| Crystal | Space group | Case | Functional | Remark | Result |
|---|---|---|---|---|---|
| GaOF | P41212 | hole carriers | HSE06 + spin-orbit coupling | - | highest power factor over relaxation time (300 K) 8.5 ×10¹⁰ W/(m K² s); highest power factor over relaxation time (600 K) 18 ×10¹⁰ W/(m K² s); highest power factor over relaxation time (900 K) 20 ×10¹⁰ W/(m K² s) |
| WZn2SrN4 | I-42m | hole carriers | HSE06 + spin-orbit coupling | - | highest power factor over relaxation time (300 K) 17 ×10¹⁰ W/(m K² s); highest power factor over relaxation time (600 K) 56 ×10¹⁰ W/(m K² s); highest power factor over relaxation time (900 K) 81 ×10¹⁰ W/(m K² s) |
| HgSnS | P3m1 | electrons | r2SCAN + spin-orbit coupling | The undoped crystal's own electrons and holes change the coefficient by 10 μV/K or more up to 10¹⁹ per cm³ at 600 K and up to 10¹⁹ at 900 K, and the second set's often at heavier doping and lower temperature too. Those values hang on the gap, and on giving electrons and holes the same relaxation time. r2SCAN usually makes a gap too narrow. HSE06 gives these bands a gap of 0.62 eV | highest power factor over relaxation time (300 K) 12 ×10¹⁰ W/(m K² s); highest power factor over relaxation time (600 K) 37 ×10¹⁰ W/(m K² s); highest power factor over relaxation time (900 K) 74 ×10¹⁰ W/(m K² s) |
| AlInTe2 | I4/mcm | conduction electrons | r2SCAN + spin-orbit coupling | The undoped crystal's own electrons and holes change the coefficient by 10 μV/K or more up to 10¹⁹ per cm³ at 300 K, up to 10¹⁹ at 600 K and up to 10²⁰ at 900 K, and the second set's often at heavier doping and lower temperature too. Those values, of which some even have their sign reversed, hang on the gap, and on giving electrons and holes the same relaxation time. r2SCAN usually makes a gap too narrow. HSE06 gives these bands a gap of 0.18 eV | highest power factor over relaxation time (with a coefficient of at least 100 microvolt per K, 300 K) 3.0 ×10¹⁰ W/(m K² s); highest power factor over relaxation time (with a coefficient of at least 100 microvolt per K, 600 K) 12 ×10¹⁰ W/(m K² s) |